1. glassy Si24.5La10.2Al6.1O30.8N28.4: r²SCAN (remark: a learned potential made the glass) zero-frequency dielectric constant 12.531